Ca₈MgPd₂ [C2/m, No. 12] / DFT (r2SCAN) / permittivity at 633 nm (ε1) -9.4 / permittivity at 633 nm (ε2) 6.1
SrPt₃As [P4mm, No. 99] / DFT (r2SCAN) / permittivity at 633 nm (ε1) -6.3 / permittivity at 633 nm (ε2) 19
La₂AgAu₃In₄ [P4̄m2, No. 115] / DFT (r2SCAN) / permittivity at 633 nm (ε1) -6.5 / permittivity at 633 nm (ε2) 16
CaPdAsO₆ [P312, No. 149] / DFT (r2SCAN) / permittivity at 633 nm (ε1) 4.8 / permittivity at 633 nm (ε2) 0.53
RhP₃ (rhodium triphosphide) [Im3̄, No. 204] / DFT (r2SCAN) / permittivity at 633 nm (ε1) 22 / permittivity at 633 nm (ε2) 3.0
Cs₂Y₂Bi₂S [I4/mmm, No. 139] / r2SCAN+rVV10 / permittivity at 633 nm (ε1) 7.4 / permittivity at 633 nm (ε2) 6.9
MgZr₅In₆ [C2/m, No. 12] / DFT (r2SCAN) / permittivity at 633 nm (ε1) 3.4 / permittivity at 633 nm (ε2) 20
Pt₂Si₃ [P6₃/mmc, No. 194] / DFT (r2SCAN) / permittivity at 633 nm (ε2) 12